Simulation summary

[r²SCAN] SrAs2O6 (space group P6_3/mcm): shear modulus = 63 GPa, Young's modulus = 161 GPa
[r²SCAN+rVV10] La3SbTe2 (space group P-3m1): shear modulus = 30.3 GPa, Young's modulus = 77.7 GPa, Poisson ratio = 0.28, density = 6.44 g/cm³, hydrostatic bulk modulus = 59.6 GPa, universal anisotropy index = 3.0
[GGA-PBEsol] MgRh2Bi (space group P4/nmm): shear modulus = 24 GPa, Young's modulus = 62 GPa
[r²SCAN] EuMg2As2 (space group P-3m1): shear modulus = 41 GPa, Young's modulus = 98 GPa